DFT results

With MACE-MPA-0+D3(BJ) (machine-learned potential), we obtain for LiBiZr2O6 [Pmm2] a unit cell volume of 145.2 Å³ and a number of formula units Z of 1.